Computed values

Mg₆TiO₈ (magnesium titanium oxide) (Fm3̄m, #225), substitutional Al on the Ti site, at the defect's most favorable μ limit by r²SCAN with HSE06 band edges (remark: further charges may be stable) -> formation energy with Fermi level at valence band top (charge +1) 1.80 eV, formation energy with Fermi level at valence band top (charge -1) 2.63 eV
CaGe4O9 (C2), Ca vacancy, in the growth that favours it most by r²SCAN with HSE06 band edges -> formation energy with Fermi level at valence band top (charge +2) 3.37 eV, formation energy with Fermi level at valence band top (charge +1) 4.29 eV, formation energy with Fermi level at valence band top (charge -1) 6.14 eV, formation energy with Fermi level at valence band top (charge -2) 8.12 eV